formula  functional  conduction-band edge of the second layer above that of the first layer [eV]  valence-band edge of the first layer above that of the second layer [eV]  calculated bandgap of the first layer [eV]  calculated bandgap of the second layer [eV]
ZnS0.625Se0.125Te0.25–Mg0.8125Zn0.1875S heterointerface on a (001) GaAs substrate  HSE06+SOC  0.349  1.618  2.192  4.159
Ga0.0625Al0.9375P–GaP0.9375As0.0625 heterointerface on a (001) GaP0.9375As0.0625 substrate  HSE06+SOC  0.567  -0.613  2.227  2.181
Ga0.5In0.5As–Ga0.5625In0.4375As heterointerface on a (001) In0.25Ga0.75As substrate  HSE06+SOC  -0.00488  0.0204  0.731  0.747
Al0.4375Ga0.5625Sb/In0.875Al0.125As0.875Sb0.125 on InAs(001)  HSE06+SOC  -1.111  0.376  1.113  0.378